Computed values

NbRuSi (space group Pnma, orthorhombic) was studied in r2SCAN, where its free-carrier plasma energy without interband screening equals 3.19 eV, its lowest unscreened intraband plasma energy over electric-field directions equals 2.48 eV, its lowest plasmon frequency equals 22.11 eV, its solar energy absorption of an opaque layer equals 43 %, its T_vis of a 10 nm film equals 17 % and its hyperbolic window width equals 0.00 eV.
Electrons in CaBi2PdO6 (space group R3, rhombohedral) was studied in r2SCAN+SOC (remark: The undoped crystal's own electrons and holes change the coefficient by 10 μV/K or more up to 10¹⁸ per cm³ at 900 K, and the second set's often at heavier doping and lower temperature too. Those values hang on the gap, and on giving electrons and holes the same relaxation time. r2SCAN usually makes a gap too narrow. HSE06 gives these bands a gap of 2.23 eV), where its thermopower at 300 K for a doping level of 1e+18 cm⁻³ equals -601 μV K⁻¹, its thermopower at 300 K for a doping level of 1e+19 cm⁻³ equals -404 μV K⁻¹, its thermopower at 300 K for a doping level of 1e+20 cm⁻³ equals -214 μV K⁻¹ and its thermopower at 300 K for a doping level of 1e+21 cm⁻³ equals -72 μV K⁻¹.
BaCuAs2O7 (space group P21/c) was studied in r2SCAN, where its elastic tensor component C11 equals 59.9 GPa, its elastic tensor component C12 equals 44.0 GPa, its elastic tensor component C13 equals 42.3 GPa, its elastic tensor component C22 equals 128 GPa, its elastic tensor component C23 equals 44.2 GPa and its elastic tensor component C33 equals 96.8 GPa.
BaAg5In7 (space group Imm2, orthorhombic) was studied in r2SCAN, where its D(EF) equals 0.30 per eV per atom.
WMnPd6 (space group P4/mmm, tetragonal) was studied in r2SCAN, where its slope of ln(magnetic moment) vs. ln(volume) equals 0.20 and its bulk modulus of elasticity equals 193 GPa.
Within r2SCAN, BaHfRuO6 (space group P312) is found to have a bulk modulus divided by modulus of rigidity of 3.14, a longitudinal speed of sound of 4.55 km/s, a sound velocity vT (shear mode) of 2.15 km/s, an average sound velocity of 2.42 km/s, a characteristic Debye temperature Θ of 288 K and a minimum lattice thermal conductivity κ_min of 0.79 W/m-K.
B substituting for Zn in Rb2MgZnF6 (space group P4/mmm) (1 in 4) was studied in HSE06, where its calculated largest gap near EF equals 6.674 eV and its calculated HOMO-LUMO energy gap ΔEHL equals 0.000 eV.
Within r2SCAN+rVV10, RbCmSe4 (space group P4/nbm) is found to have a mh* (ab plane) of 0.40 m_e.
Within r2SCAN+rVV10, Cs3Pr2PmSe6 (space group C2/m, monoclinic) is found to have an average electron effective mass of 0.49 m_e.
Within r2SCAN, EuAl2Ge (space group Pnma, orthorhombic) is found to have a maximum local spin magnetic moment μ_spin within a sphere of 6.82 μ_B and an energy difference E_non-AM − EAM between the most stable non-altermagnetic and altermagnetic orders of -8.3 meV per magnetic atom.
Cs2MgZnCl6 (space group R-3m, rhombohedral) was studied in r2SCAN+SOC, where its spin splitting ΔEVB equals 0.00 meV, its valence-band linear Rashba/Dresselhaus spin-splitting coefficient equals 0.00 eV Å, its SOC-induced conduction-band spin splitting equals 0.00 meV and its coefficient α of the linear-in-k spin splitting in the conduction band equals 0.00 eV Å.
Y3CrS6 (space group Pnnm, orthorhombic) was studied in r2SCAN shifted to the HSE06 gap, where its na(589 nm) equals 3.12, its refractive index along the b axis at 589 nm equals 3.21 and its refractive index nc at 589 nm equals 3.17.
Within r2SCAN, the (01-12) surface plane of GaAlO2 (space group R-3m, rhombohedral) (top layer O, then GaAl) is found to have a displacement of surface oxygen atoms away from the middle of the slab of 0.06 angstrom.
Within revTPSS, β-pyrochlore CsOs2O6 is found to have a site-resolved spin magnetic moment of Os of 0.00 μ_B.
Mg2Hf4CN (space group P-3m1) was studied in r2SCAN, where its formation energy from the elements equals -0.79 eV per atom.
Experiment gives Cs2LiLaBr6 (elpasolite, Fm-3m) a density of 4.2 g/cm³ (single crystal, Ce-doped). Within r2SCAN+rVV10, elpasolite Cs2LiLaBr6 (space group Fm-3m) is found to have a mass per unit volume of 4.22 g/cm^3, an energy relative to the most stable decomposition products of 14 meV/atom and a cohesive energy of the solid of 3.74 eV per atom.